First-principles data

[r2SCAN meta-GGA] VCrSi4 (C2/m): energy above the ground-state hull = 44 meV/atom, energy of cohesion = 4.79 eV atom⁻¹, electronic DOS g(EF) = 0.40 per eV per atom, bare Sommerfeld coefficient = 5.64 mJ/(mol K²), density ρ = 4.94 g cm⁻³
[r2SCAN meta-GGA] Ni7Zn3 (C2/m): energy above the ground-state hull = 24 meV/atom, energy of cohesion = 3.83 eV atom⁻¹, electronic DOS g(EF) = 0.60 per eV per atom, bare Sommerfeld coefficient = 14.2 mJ/(mol K²), density ρ = 9.07 g cm⁻³
[r2SCAN meta-GGA] Cs3Na2ScF9 (cesium sodium scandium fluoride) (P-3m1, No. 164): energy above the ground-state hull = 34 meV/atom, energy of cohesion = 4.24 eV atom⁻¹, electronic DOS g(EF) = 0.35 per eV per atom, bare Sommerfeld coefficient = 12.4 mJ/(mol K²), density ρ = 4.20 g cm⁻³
[r2SCAN meta-GGA] Mg-Zr-Sn compound MgZr2Sn (P4/mmm, No. 123): energy above the ground-state hull = 88 meV/atom, energy of cohesion = 4.43 eV atom⁻¹, electronic DOS g(EF) = 0.81 per eV per atom, bare Sommerfeld coefficient = 7.60 mJ/(mol K²), density ρ = 6.21 g cm⁻³, ΔHf (incl. SOC) = -0.339 eV atom⁻¹
[r2SCAN meta-GGA] Pd-Ag-Au compound PdAgAu4 (C2/m, No. 12): energy above the ground-state hull = 25 meV/atom, energy of cohesion = 3.51 eV atom⁻¹, electronic DOS g(EF) = 0.26 per eV per atom, bare Sommerfeld coefficient = 3.66 mJ/(mol K²), density ρ = 16.18 g cm⁻³, ΔHf (incl. SOC) = -0.068 eV atom⁻¹
[r2SCAN meta-GGA] MnCoSb (manganese cobalt antimonide) (P4/nmm, No. 129): energy above the ground-state hull = 17 meV/atom, energy of cohesion = 3.67 eV atom⁻¹, electronic DOS g(EF) = 0.35 per eV per atom, bare Sommerfeld coefficient = 2.49 mJ/(mol K²), density ρ = 7.79 g cm⁻³, ΔHf (incl. SOC) = -0.170 eV atom⁻¹
[r2SCAN meta-GGA] Sr2Pd5As3 (strontium palladium arsenide) (Ibam, No. 72): energy above the ground-state hull = 50 meV/atom, energy of cohesion = 4.05 eV atom⁻¹, electronic DOS g(EF) = 0.58 per eV per atom, bare Sommerfeld coefficient = 13.6 mJ/(mol K²), density ρ = 7.74 g cm⁻³
[r2SCAN meta-GGA] Ba-Zn-Sn compound Ba2ZnSn2 (C2/m, No. 12): energy above the ground-state hull = 51 meV/atom, energy of cohesion = 3.08 eV atom⁻¹, electronic DOS g(EF) = 0.05 per eV per atom, bare Sommerfeld coefficient = 0.60 mJ/(mol K²), density ρ = 5.76 g cm⁻³, ΔHf (incl. SOC) = -0.670 eV atom⁻¹
[r2SCAN meta-GGA] Rh-Zr-In compound Rh2ZrIn (I4/mmm, No. 139): energy above the ground-state hull = 0.0 meV/atom, energy of cohesion = 5.59 eV atom⁻¹, electronic DOS g(EF) = 0.30 per eV per atom, bare Sommerfeld coefficient = 2.80 mJ/(mol K²), density ρ = 10.14 g cm⁻³
[r2SCAN meta-GGA] HfCo4Ga (F-43m): energy above the ground-state hull = 102 meV/atom, energy of cohesion = 4.89 eV atom⁻¹, electronic DOS g(EF) = 1.44 per eV per atom, bare Sommerfeld coefficient = 20.34 mJ/(mol K²), density ρ = 10.34 g cm⁻³, ΔHf (incl. SOC) = -0.204 eV atom⁻¹
[r2SCAN meta-GGA] Ti2VIn (P4/mmm): energy above the ground-state hull = 0.0 meV/atom, energy of cohesion = 4.30 eV atom⁻¹, electronic DOS g(EF) = 0.67 per eV per atom, bare Sommerfeld coefficient = 6.36 mJ/(mol K²), density ρ = 6.24 g cm⁻³
[r2SCAN meta-GGA] Ag2AuF (silver gold fluoride) (R3m, No. 160): energy above the ground-state hull = 0.0 meV/atom, energy of cohesion = 3.15 eV atom⁻¹, electronic DOS g(EF) = 0.15 per eV per atom, bare Sommerfeld coefficient = 1.44 mJ/(mol K²), density ρ = 11.6 g cm⁻³, ΔHf (incl. SOC) = -0.640 eV atom⁻¹
[r2SCAN meta-GGA] Sr-Sc-Au compound SrSc4Au5 (P4/mmm, No. 123): energy above the ground-state hull = 29 meV/atom, energy of cohesion = 4.33 eV atom⁻¹, electronic DOS g(EF) = 0.59 per eV per atom, bare Sommerfeld coefficient = 13.9 mJ/(mol K²), density ρ = 10.03 g cm⁻³, ΔHf (incl. SOC) = -0.855 eV atom⁻¹
[r2SCAN meta-GGA] Ca3Al2Ge4 (calcium aluminum germanide) (C2/m, No. 12): energy above the ground-state hull = 28 meV/atom, energy of cohesion = 3.79 eV atom⁻¹, electronic DOS g(EF) = 0.02 per eV per atom, bare Sommerfeld coefficient = 0.45 mJ/(mol K²), density ρ = 3.87 g cm⁻³
[r²SCAN+rVV10] Nb2PtS2Se4 (C2/m, No. 12): energy above the ground-state hull = 30 meV/atom, energy of cohesion = 4.94 eV atom⁻¹, electronic DOS g(EF) = 0.16 per eV per atom, bare Sommerfeld coefficient = 3.42 mJ/(mol K²), density ρ = 6.54 g cm⁻³, ΔHf (incl. SOC) = -0.863 eV atom⁻¹
[r2SCAN meta-GGA] Ca-Ga-Al compound Ca6GaAl2 (Immm, No. 71): energy above the ground-state hull = 72 meV/atom, energy of cohesion = 2.71 eV atom⁻¹, electronic DOS g(EF) = 0.57 per eV per atom, bare Sommerfeld coefficient = 12.06 mJ/(mol K²), density ρ = 2.15 g cm⁻³
[r2SCAN meta-GGA] CuNbSe2 (copper niobium selenide) (P2_1/m, No. 11): energy above the ground-state hull = 64 meV/atom, energy of cohesion = 4.55 eV atom⁻¹, electronic DOS g(EF) = 0.30 per eV per atom, bare Sommerfeld coefficient = 2.80 mJ/(mol K²), density ρ = 6.90 g cm⁻³
[r2SCAN meta-GGA] La-Ru-Ag compound La3RuAg (Pnma, No. 62): energy above the ground-state hull = 0.0 meV/atom, energy of cohesion = 4.51 eV atom⁻¹, electronic DOS g(EF) = 0.81 per eV per atom, bare Sommerfeld coefficient = 9.55 mJ/(mol K²), density ρ = 7.00 g cm⁻³
[r²SCAN+rVV10] NaTl3U2S6 (C2/m): energy above the ground-state hull = 38 meV/atom, energy of cohesion = 4.47 eV atom⁻¹, electronic DOS g(EF) = 0.33 per eV per atom, bare Sommerfeld coefficient = 9.2 mJ/(mol K²), density ρ = 6.88 g cm⁻³, ΔHf (incl. SOC) = -1.216 eV atom⁻¹
[r2SCAN meta-GGA] Sr-Ag-Sn compound SrAg5Sn2 (Immm, No. 71): energy above the ground-state hull = 86 meV/atom, energy of cohesion = 2.99 eV atom⁻¹, electronic DOS g(EF) = 0.38 per eV per atom, bare Sommerfeld coefficient = 7.12 mJ/(mol K²), density ρ = 7.81 g cm⁻³, ΔHf (incl. SOC) = -0.152 eV atom⁻¹
[r2SCAN meta-GGA] C2Hf4SbSn (P-6m2, No. 187): energy above the ground-state hull = 41 meV/atom, energy of cohesion = 6.64 eV atom⁻¹, electronic DOS g(EF) = 0.45 per eV per atom, bare Sommerfeld coefficient = 8.40 mJ/(mol K²), density ρ = 11.72 g cm⁻³, ΔHf (incl. SOC) = -0.826 eV atom⁻¹
[r2SCAN meta-GGA] B2GeMg2Ru5 (P4/mbm, No. 127): energy above the ground-state hull = 56 meV/atom, energy of cohesion = 5.38 eV atom⁻¹, electronic DOS g(EF) = 0.68 per eV per atom, bare Sommerfeld coefficient = 15.9 mJ/(mol K²), density ρ = 8.47 g cm⁻³
[r2SCAN meta-GGA] Na3N (sodium nitride) (Pnma, No. 62): energy above the ground-state hull = 276 meV/atom, energy of cohesion = 1.78 eV atom⁻¹, electronic DOS g(EF) = 0.04 per eV per atom, bare Sommerfeld coefficient = 0.32 mJ/(mol K²), density ρ = 1.94 g cm⁻³
[r2SCAN meta-GGA] Mg-Pd-Cu compound Mg8Pd2Cu (C2/m, No. 12): energy above the ground-state hull = 42 meV/atom, energy of cohesion = 2.63 eV atom⁻¹, electronic DOS g(EF) = 0.34 per eV per atom, bare Sommerfeld coefficient = 8.8 mJ/(mol K²), density ρ = 3.81 g cm⁻³
[r²SCAN+rVV10] AmPo2Rb (R-3m, No. 166): energy above the ground-state hull = 12 meV/atom, energy of cohesion = 3.26 eV atom⁻¹, electronic DOS g(EF) = 0.84 per eV per atom, bare Sommerfeld coefficient = 7.88 mJ/(mol K²), density ρ = 7.52 g cm⁻³, ΔHf (incl. SOC) = -1.129 eV atom⁻¹
[r2SCAN meta-GGA] Ir2Zn (C2/m): energy above the ground-state hull = 61 meV/atom, energy of cohesion = 5.34 eV atom⁻¹, electronic DOS g(EF) = 0.76 per eV per atom, bare Sommerfeld coefficient = 5.40 mJ/(mol K²), density ρ = 17.73 g cm⁻³, ΔHf (incl. SOC) = -0.100 eV atom⁻¹
[r2SCAN meta-GGA] ordered LaMnGe0.5Si0.5 (P4mm, No. 99): energy above the ground-state hull = 12 meV/atom, energy of cohesion = 4.46 eV atom⁻¹, electronic DOS g(EF) = 0.31 per eV per atom, bare Sommerfeld coefficient = 2.19 mJ/(mol K²), density ρ = 6.01 g cm⁻³
[r2SCAN meta-GGA] EuNi2PH (Cmcm): energy above the ground-state hull = 0.0 meV/atom, energy of cohesion = 4.20 eV atom⁻¹, electronic DOS g(EF) = 0.56 per eV per atom, bare Sommerfeld coefficient = 6.60 mJ/(mol K²), density ρ = 7.87 g cm⁻³
[r2SCAN meta-GGA] Y3CoGa3Sn2 (P-62m): energy above the ground-state hull = 63 meV/atom, energy of cohesion = 4.19 eV atom⁻¹, electronic DOS g(EF) = 0.34 per eV per atom, bare Sommerfeld coefficient = 7.20 mJ/(mol K²), density ρ = 6.63 g cm⁻³, ΔHf (incl. SOC) = -0.623 eV atom⁻¹
[r2SCAN meta-GGA] Mg-Zr-Pd compound Mg5ZrPd4 (P4/mmm, No. 123): energy above the ground-state hull = 46 meV/atom, energy of cohesion = 3.62 eV atom⁻¹, electronic DOS g(EF) = 0.41 per eV per atom, bare Sommerfeld coefficient = 9.8 mJ/(mol K²), density ρ = 6.22 g cm⁻³
[r2SCAN meta-GGA] Sc-Pd-Pt compound Sc2PdPt (P4/mmm, No. 123): energy above the ground-state hull = 9 meV/atom, energy of cohesion = 5.58 eV atom⁻¹, electronic DOS g(EF) = 0.57 per eV per atom, bare Sommerfeld coefficient = 5.40 mJ/(mol K²), density ρ = 9.15 g cm⁻³, ΔHf (incl. SOC) = -1.113 eV atom⁻¹
[r2SCAN meta-GGA] Ba-Sr-Ag compound Ba7Sr2Ag2 (Cm, No. 8): energy above the ground-state hull = 29 meV/atom, energy of cohesion = 2.23 eV atom⁻¹, electronic DOS g(EF) = 0.66 per eV per atom, bare Sommerfeld coefficient = 17.1 mJ/(mol K²), density ρ = 3.72 g cm⁻³